Computed values

## intermetallic ScMg2Rh2 (space group Cmmm)
DFT (r2SCAN) results
width of hyperbolic range: 0.00 eV
mean interband ε2 from 800 to 2500 nm: 38

## intermetallic V5Fe6Sn (space group Immm)
DFT (r2SCAN) results
states at the Fermi level: 0.70 per eV per atom

## double perovskite NbHoBa2O6
hybrid DFT (HSE06) results
remark: 4f levels left out
calculated least direct gap: 4.49 eV

## ordered PbSe0.6Te0.4 (space group Immm), (010) facet, 9.4 Å film
hybrid DFT (HSE06) results
mean distance to the nearest neighbour: 3.050 Å
distance between the film's outermost nuclei: 6.471 Å
shortest distance between two atoms: 2.944 Å

## ordered Sn0.1875Ge0.8125 (space group Cm), v(Sn)^{×} center (site 1 of 3), 48-atom cell
hybrid DFT (HSE06) results
density of states within about 0.4 eV of the Fermi level: 0.123 states/eV per atom

## CuFr4Si2O7 (space group P-1)
hybrid DFT (HSE06) results
calculated band gap: 3.71 eV

## cesium lithium plutonium fluoride CsLiPu2F8 (space group P2/m)
DFT (r2SCAN) results
energy above hull: 109 meV/atom
cohesive energy: 5.02 eV/atom
density: 6.29 g/cm³
formation energy with spin-orbit coupling: -3.681 eV/atom

## intermetallic CrIr2Rh (space group Amm2), v(Cr)^{×} center (site 1 of 2), 32-atom cell, from the pure elements
DFT (r2SCAN) results
formation energy: 2.46 eV

## intermetallic TaNiPt2 (space group I4/mmm), double counting: fixed, bands: r2scan, kelvin: 600
r2SCAN+DMFT at 600 K with a fixed double counting, paramagnetic results
paramagnet's gap by DMFT: 0.0 eV
mass enhancement by DMFT: 1.15
paramagnet's largest lasting local moment along one axis by DMFT: 0.07 μB
largest instantaneous local moment along one axis by DMFT: 0.98 μB

## defect chalcopyrite Al2HgS4
DFT (r2SCAN) results
elastic constant (C16): 1.5 GPa

## C22H34Co2N2O20 (space group P-1)
r2SCAN+rVV10 results
distance to the next valence band of its spin: 0.11 eV
distance to the valence top of the other spin: 0.71 eV

## intermetallic VMoCu14 (space group Imm2)
DFT-PBEsol results
net magnetic moment: 0.12 μB per atom

## Fm-3m Au(111)/Fd-3m TiW(111) [bcc (111)] interface
r2SCAN+rVV10 results
work of separation: 3.95 J/m²
shortest distance across: 2.59 Å
contact potential: 1.98 eV

## Tm2Ti2O7 (space group Fd-3m), Tm vacancy, in the growth that favours it most
r2SCAN with HSE06 band edges results
remark: further charges may be stable
formation energy with Fermi level in mid gap: 0.68 eV

## skutterudite IrP3, v(P) center, in the growth that favours it most
r2SCAN with HSE06 band edges results
formation energy with Fermi level in mid gap: 3.10 eV

## lithium scandium neptunium sulfide LiScNpS4 (space group Imma)
DFT (r2SCAN) results
distance to the next valence band of its spin: 0.01 eV